Simulation summary

compound, symmetry, method, result
V2NiS6, C2/m, r²SCAN+rVV10, layer height h from lowest to highest nucleus 3.42 angstrom; center-to-center distance between adjacent layers in the bulk 5.79 angstrom; shortest interlayer contact distance d_min 3.34 angstrom
MoS2, P-3m1, r²SCAN+rVV10, layer height h from lowest to highest nucleus 3.13 angstrom; strain ε of the layer when freed from the bulk -0.7 %; center-to-center distance between adjacent layers in the bulk 5.97 angstrom; shortest interlayer contact distance d_min 3.43 angstrom
LuSAt, Pmmn, r²SCAN+rVV10, layer height h from lowest to highest nucleus 6.70 angstrom; center-to-center distance between adjacent layers in the bulk 9.38 angstrom; shortest interlayer contact distance d_min 4.29 angstrom